Computed values

formula	symmetry	theory	result
Ba3SrAl8	R3m	r²SCAN	shear modulus 34.8 GPa; Young's modulus 83.2 GPa; Poisson ratio 0.20; density 3.94 g/cm³; hydrostatic bulk modulus 45.7 GPa; universal anisotropy index 0.00
Mg₂BN₂Br	C2/c, no. 15	r²SCAN	shear modulus 31 GPa; Young's modulus 82 GPa